- Bi14Mo5O36 [C2]: r2SCAN (remark: signs depend on the cell's orientation) piezoelectric stress coefficient (e34) -0.10 C/m², piezoelectric stress coefficient (e36) -0.02 C/m²